Compound & Space group & Method & Shear modulus G [GPa] & Young's modulus of elasticity [GPa] \\
\hline
PtBeSi & No. 216 & DFT (r2SCAN) & 6 & 16 \\